Simulation summary

tetragonal Pd<sub>2</sub>RuMg (P4/mmm, no. 123); PBEsol; cell volume per atom 14.6 Å³/atom
NiPt9In2 (P4/mmm); r²SCAN; cell volume per atom 15.6 Å³/atom